Calculated properties

Calculations on MoNb2Ti6 [P-3m1] with r²SCAN yield a lightness (L*) of 76, a color coordinate a* of 2, a color parameter b* of 2 and a chroma (C*_ab) of 2. Calculations on chalcopyrite-ordered In0.5Ga0.5As with r2SCAN+rVV10 yield a Pugh ratio (K/G) of 1.82, a longitudinal sound velocity v_L of 4.58 km/s, a speed of sound (transverse waves) of 2.58 km/s, a Debye velocity of 2.87 km/s, a Debye temp. of 292 K and a theoretical minimum κ_L of 0.63 W/m·K. Calculations on InHg2RbS4 [I222] with HSE06 yield a calculated VBM–CBM gap of 2.7 eV. Calculations on SrSiTeO6 [P-6c2] (at the lattice parameters of BaSiTeO6) with PBEsol yield a lowest zone-centre optic mode frequency (negative when imaginary) of 46.89 cm⁻¹, an average ε_∞ of 3.358, a mean long-wavelength refractive index of 1.833 and a birefringence n_∥ − n_⊥ relative to the optic axis of -0.164.